Simulation summary

DFT (r2SCAN) gives CuTi₃ (Pm3̄n, cubic) (remark: the magnetic order is undecided) a magnetic moment of 0.00 μB/formula unit.

DFT (r2SCAN) gives Rb2Li2RhO4 (C2/m) a magnetic moment of 1.00 μB/formula unit.

DFT-PBEsol gives NiPtMnFe₃ (P4mm, tetragonal) (remark: doubtful; another spin order may be lower) a magnetic moment of 6.06 μB/formula unit.

PW91 predicts that Al₈Mn₄La (I4/mmm, tetragonal) (remark: other calculations of this phase find no net moment) has a magnetic moment of 8.50 μB/formula unit.

DFT (r2SCAN) predicts that BaCsP (P4/nmm, tetragonal) has a magnetic moment of 0.00 μB/formula unit.

hybrid DFT (HSE06) gives SnKOF₃ (Pnma, orthorhombic) a magnetic moment of 0.00 μB/formula unit.

DFT (r2SCAN) gives Sc₂Ra₂O₅ (Pbam, orthorhombic) a magnetic moment of 0.00 μB/formula unit.

DFT (r2SCAN) predicts that HfVS2Te2 (P2/m) (remark: another spin order may be lower) has a magnetic moment of 1.30 μB/formula unit.

r²SCAN+rVV10 gives CrIn₂Se₄ (Imma, orthorhombic) a magnetic moment of 3.73 μB/formula unit.

DFT (LDA) predicts that Pd₁₆Hf₅ScSi₇ (I4mm, tetragonal) has a magnetic moment of 0.00 μB/formula unit.

DFT (r2SCAN) predicts that GaCaSiH (P4/nmm, tetragonal) has a magnetic moment of 0.00 μB/formula unit.

DFT (r2SCAN) predicts that Sc3Hf3OsSb2 (P-62m) (remark: the magnetic order is undecided) has a magnetic moment of 1.51 μB/formula unit.